compound	space group	case	method	remark	result
Mg2RuO4	P4_122	-	r2SCAN	-	magnetic moment per atom 0.0 μ_B/atom
Ba2Ir2Zn	Immm	-	r2SCAN	-	mass per unit volume 9.62 g/cc
melt-quenched amorphous silicon calcium oxynitride (Ca/(Si+Ca) = 0.07, N/(N+O) = 0.18)	-	-	r²SCAN+rVV10	a learned potential made the glass; this method failed its lab check; its conductivities tend to be low	thermal conductivity (Allen-Feldman, 100 K) 0.429 W m-1 K-1; thermal conductivity (Allen-Feldman, 150 K) 0.617 W m-1 K-1; thermal conductivity (Allen-Feldman, 200 K) 0.752 W m-1 K-1; thermal conductivity (Allen-Feldman, 250 K) 0.852 W m-1 K-1; thermal conductivity (Allen-Feldman, 400 K) 1.03 W m-1 K-1; thermal conductivity (Allen-Feldman, 500 K) 1.10 W m-1 K-1
Ba3Ti2O7	Fmm2	Ba monovacancy, on the 8c site with fractional coordinates (0, 0.18, 0.0)	HSE06	further charges may be stable	transition level (0/-2) above Ev 0.85 eV; transition level (0/-2) below Ec 3.02 eV